{"formula": "Li2Cr2TiS6", "sg": "C2/m", "xc": "r2SCAN", "mean atoms-in-molecules (AIM) basin volume for Li [Å³]": 3.6, "mean atoms-in-molecules (AIM) basin volume for Cr [Å³]": 9.5, "mean atoms-in-molecules (AIM) basin volume for Ti [Å³]": 8.7, "mean atoms-in-molecules (AIM) basin volume for S [Å³]": 25.8}
{"formula": "Cs3WS4", "sg": "Pnma", "xc": "r2SCAN+rVV10", "mean atoms-in-molecules (AIM) basin volume for Cs [Å³]": 38.2, "mean atoms-in-molecules (AIM) basin volume for W [Å³]": 16.2, "mean atoms-in-molecules (AIM) basin volume for S [Å³]": 36.3}
{"formula": "Sc2NiPt3Ga2", "sg": "P3m1, no. 156", "xc": "r2SCAN", "mean atoms-in-molecules (AIM) basin volume for Sc [Å³]": 10.4, "mean atoms-in-molecules (AIM) basin volume for Ni [Å³]": 14.5, "mean atoms-in-molecules (AIM) basin volume for Pt [Å³]": 22.8, "mean atoms-in-molecules (AIM) basin volume for Ga [Å³]": 13.8}
{"formula": "Mg2Ag5In", "sg": "Pbam, no. 55", "xc": "r2SCAN", "mean atoms-in-molecules (AIM) basin volume for Mg [Å³]": 6.3, "mean atoms-in-molecules (AIM) basin volume for Ag [Å³]": 22.2, "mean atoms-in-molecules (AIM) basin volume for In [Å³]": 21.9}
{"formula": "Cs2RbTlBr6", "sg": "P21/c", "xc": "r2SCAN+rVV10", "mean atoms-in-molecules (AIM) basin volume for Cs [Å³]": 40.5, "mean atoms-in-molecules (AIM) basin volume for Rb [Å³]": 27.7, "mean atoms-in-molecules (AIM) basin volume for Tl [Å³]": 19.3, "mean atoms-in-molecules (AIM) basin volume for Br [Å³]": 42.9}
{"formula": "Ca2IrBiN", "sg": "P4/mmm, no. 123", "xc": "r2SCAN", "mean atoms-in-molecules (AIM) basin volume for Ca [Å³]": 14.0, "mean atoms-in-molecules (AIM) basin volume for Ir [Å³]": 27.1, "mean atoms-in-molecules (AIM) basin volume for Bi [Å³]": 41.0, "mean atoms-in-molecules (AIM) basin volume for N [Å³]": 13.3}
{"formula": "Hf3Ru4P4", "sg": "Immm", "xc": "r2SCAN", "mean atoms-in-molecules (AIM) basin volume for Hf [Å³]": 12.8, "mean atoms-in-molecules (AIM) basin volume for Ru [Å³]": 15.4, "mean atoms-in-molecules (AIM) basin volume for P [Å³]": 15.6}
{"formula": "RbAuPSeS2", "sg": "C2/m", "xc": "r2SCAN+rVV10", "mean atoms-in-molecules (AIM) basin volume for Rb [Å³]": 26.7, "mean atoms-in-molecules (AIM) basin volume for Au [Å³]": 27.6, "mean atoms-in-molecules (AIM) basin volume for P [Å³]": 12.6, "mean atoms-in-molecules (AIM) basin volume for Se [Å³]": 34.8, "mean atoms-in-molecules (AIM) basin volume for S [Å³]": 26.5}
{"formula": "ZrTiTe4", "sg": "P2/m", "xc": "r2SCAN+rVV10", "mean atoms-in-molecules (AIM) basin volume for Zr [Å³]": 14.8, "mean atoms-in-molecules (AIM) basin volume for Ti [Å³]": 11.2, "mean atoms-in-molecules (AIM) basin volume for Te [Å³]": 37.2}
{"formula": "Au2TiAl", "sg": "Fm-3m", "xc": "r2SCAN", "mean atoms-in-molecules (AIM) basin volume for Au [Å³]": 23.9, "mean atoms-in-molecules (AIM) basin volume for Ti [Å³]": 10.0, "mean atoms-in-molecules (AIM) basin volume for Al [Å³]": 8.1}
{"formula": "V2MoRh", "sg": "P4/mmm, no. 123", "xc": "r2SCAN", "mean atoms-in-molecules (AIM) basin volume for V [Å³]": 10.1, "mean atoms-in-molecules (AIM) basin volume for Mo [Å³]": 17.0, "mean atoms-in-molecules (AIM) basin volume for Rh [Å³]": 18.5}
{"formula": "ZrFe6Ge4", "sg": "R-3m, no. 166", "xc": "r2SCAN", "mean atoms-in-molecules (AIM) basin volume for Zr [Å³]": 13.9, "mean atoms-in-molecules (AIM) basin volume for Fe [Å³]": 11.6, "mean atoms-in-molecules (AIM) basin volume for Ge [Å³]": 16.7}
{"formula": "PbBiBr5", "sg": "P21/m, no. 11", "xc": "r2SCAN+rVV10", "mean atoms-in-molecules (AIM) basin volume for Pb [Å³]": 24.5, "mean atoms-in-molecules (AIM) basin volume for Bi [Å³]": 21.9, "mean atoms-in-molecules (AIM) basin volume for Br [Å³]": 35.3}
{"formula": "Hf4TiN5", "sg": "I4/m, no. 87", "xc": "r2SCAN", "mean atoms-in-molecules (AIM) basin volume for Hf [Å³]": 10.8, "mean atoms-in-molecules (AIM) basin volume for Ti [Å³]": 9.0, "mean atoms-in-molecules (AIM) basin volume for N [Å³]": 12.1}
{"formula": "Li2ZnSnSe4", "sg": "Pc", "xc": "r2SCAN", "mean atoms-in-molecules (AIM) basin volume for Li [Å³]": 3.9, "mean atoms-in-molecules (AIM) basin volume for Zn [Å³]": 14.9, "mean atoms-in-molecules (AIM) basin volume for Sn [Å³]": 21.2, "mean atoms-in-molecules (AIM) basin volume for Se [Å³]": 38.8}
{"formula": "Ta4Nb3W2", "sg": "C2/m, no. 12", "xc": "r2SCAN", "mean atoms-in-molecules (AIM) basin volume for Ta [Å³]": 17.6, "mean atoms-in-molecules (AIM) basin volume for Nb [Å³]": 16.0, "mean atoms-in-molecules (AIM) basin volume for W [Å³]": 19.4}
{"formula": "Rh3PtB2", "sg": "Pm, no. 6", "xc": "r2SCAN", "mean atoms-in-molecules (AIM) basin volume for Rh [Å³]": 14.6, "mean atoms-in-molecules (AIM) basin volume for Pt [Å³]": 16.9, "mean atoms-in-molecules (AIM) basin volume for B [Å³]": 6.1}
{"formula": "Ti5AgSn3", "sg": "P63/mcm", "xc": "r2SCAN", "mean atoms-in-molecules (AIM) basin volume for Ti [Å³]": 12.6, "mean atoms-in-molecules (AIM) basin volume for Ag [Å³]": 20.2, "mean atoms-in-molecules (AIM) basin volume for Sn [Å³]": 27.8}
{"formula": "BaAg2AlTe4", "sg": "I-42m, no. 121", "xc": "r2SCAN+rVV10", "mean atoms-in-molecules (AIM) basin volume for Ag [Å³]": 24.8, "mean atoms-in-molecules (AIM) basin volume for Ba [Å³]": 27.9, "mean atoms-in-molecules (AIM) basin volume for Al [Å³]": 7.9, "mean atoms-in-molecules (AIM) basin volume for Te [Å³]": 41.0}
{"formula": "ScZr4Se8", "sg": "R-3m", "xc": "r2SCAN", "mean atoms-in-molecules (AIM) basin volume for Sc [Å³]": 11.0, "mean atoms-in-molecules (AIM) basin volume for Zr [Å³]": 13.9, "mean atoms-in-molecules (AIM) basin volume for Se [Å³]": 31.0}
{"formula": "CaZnOS", "sg": "Pnma, no. 62", "xc": "r2SCAN", "mean atoms-in-molecules (AIM) basin volume for Ca [Å³]": 12.9, "mean atoms-in-molecules (AIM) basin volume for Zn [Å³]": 12.2, "mean atoms-in-molecules (AIM) basin volume for O [Å³]": 15.8, "mean atoms-in-molecules (AIM) basin volume for S [Å³]": 29.5}
{"formula": "Y2CoPtSi4", "sg": "Amm2, no. 38", "xc": "r2SCAN", "mean atoms-in-molecules (AIM) basin volume for Y [Å³]": 14.9, "mean atoms-in-molecules (AIM) basin volume for Co [Å³]": 15.2, "mean atoms-in-molecules (AIM) basin volume for Pt [Å³]": 25.0, "mean atoms-in-molecules (AIM) basin volume for Si [Å³]": 16.6}
{"formula": "Y2IrCu2", "sg": "C2/m, no. 12", "xc": "r2SCAN", "mean atoms-in-molecules (AIM) basin volume for Y [Å³]": 16.2, "mean atoms-in-molecules (AIM) basin volume for Ir [Å³]": 26.4, "mean atoms-in-molecules (AIM) basin volume for Cu [Å³]": 20.0}
{"formula": "VRh8Ga2", "sg": "C2/m, no. 12", "xc": "r2SCAN", "mean atoms-in-molecules (AIM) basin volume for V [Å³]": 9.0, "mean atoms-in-molecules (AIM) basin volume for Rh [Å³]": 14.9, "mean atoms-in-molecules (AIM) basin volume for Ga [Å³]": 11.3}